Simulation summary

BaGe2P2 in P42mc, self-trapped hole polaron | r2SCAN meta-GGA (remark: no self-trapped carrier was found) | self-trapping energy EST: 0.00 eV
AgIn2SbTe2 in Cmc21, self-trapped hole | r2SCAN+rVV10 (remark: no self-trapped carrier was found) | self-trapping energy EST: 0.00 eV
WMoSe4 in P-6m2, self-trapped hole polaron | r2SCAN+rVV10 (remark: no self-trapped carrier was found) | self-trapping energy EST: 0.00 eV